Compound, Symmetry, Theory, Remark, Result
tetragonal Sc2AgSi2, P4/mbm, r2SCAN, -, cell volume V (Z = 2) 178.0 Å³
cubic Ne (neon), Pm-3n, HSE06+D3, doubtful: two programs disagree under rVV10, cell volume 153.7 Å³; number of atoms in the cell 8; volume per atom 19.21 Å³
CsIOCl2, Pba2, r2SCAN+rVV10, -, cell volume V (10 atoms) 298.8 Å³
rock-salt rubidium chloride, -, PBE, -, volume of the unit cell (8 atoms) 299.2 Å³
tetragonal scheelite potassium periodate, -, PBE, -, volume of the unit cell 448.6 Å³; number of formula units Z 4; volume per atom 18.69 Å³
MnCuFe2Pt2Ni6, I4mm, PBEsol, -, conventional cell volume 280.4 Å³; number of formula units Z 2
InAsSe, Pnma, r2SCAN+rVV10, -, volume of the unit cell (Z = 4) 321.2 Å³; volume per atom 26.77 Å³
tetragonal HfTaNb2N4, P4mm, r2SCAN, -, unit cell volume (8 atoms) 87.45 Å³
cubic Au (gold), Fm-3m, PBEsol, doubtful, unit cell volume (4 atoms) 69.08 Å³
tetragonal Zr2NbIn, P4/mmm, OFR2, -, unit cell volume 83.27 Å³; number of formula units Z 1
cubic CuSn3, Pm-3m, r2SCAN, -, volume of the conventional unit cell 93.16 Å³; number of atoms in the cell 4; volume per atom 23.29 Å³
monoclinic CaMg3SnN4, Cm, PBEsol, -, unit cell volume (18 atoms) 247.3 Å³; volume per atom 13.74 Å³
rhombohedral Mg19Al2V6O28, R3, r2SCAN+U, -, conventional cell volume (hexagonal axes) 1576 Å³; number of formula units Z 3; volume per atom 9.550 Å³
monoclinic Li2MoO3(TeO3), P2_1/c, PBEsol, -, unit-cell volume 480.8 Å³; number of atoms in the cell 40
trigonal ZrMoGaC, P3m1, r2SCAN+rVV10, -, volume of the conventional unit cell 236.1 Å³; number of formula units Z 4
wurtzite indium phosphide, -, r2SCAN, -, cell volume V (Z = 2) 102.9 Å³
PrYCu2O4, P-3m1, r2SCAN, -, cell volume (8 atoms) 132.1 Å³; volume per atom 16.51 Å³
tetragonal Rb4Tl4SrO5, I4/mmm, r2SCAN+rVV10, -, volume of the conventional unit cell 748.7 Å³; number of formula units Z 2; volume per atom 26.74 Å³
orthorhombic Na5PS4F2, Amm2, r2SCAN+rVV10, -, unit cell volume 466.6 Å³; number of formula units Z 2
orthorhombic YSc3As4, Cmmm, SevenNet-l3i5 (machine-learned potential), -, conventional cell volume (16 atoms) 348.6 Å³
tetragonal CaCo4Sn6, I-42m, r2SCAN, -, unit cell volume 414.5 Å³; number of formula units Z 2; volume per atom 18.84 Å³
cubic K2WAgBr6, Fm-3m, PBEsol, -, unit cell volume 1181 Å³; number of formula units Z 4
orthorhombic Li2GeSe2Te, Imm2, PBEsol, -, volume of the conventional unit cell (Z = 2) 302.3 Å³
rhombohedral Mg6S5Se, R3, r2SCAN, -, "volume of the conventional unit cell (hexagonal axes, Z = 3) 832.9 Å³; volume per atom 23.14 Å³"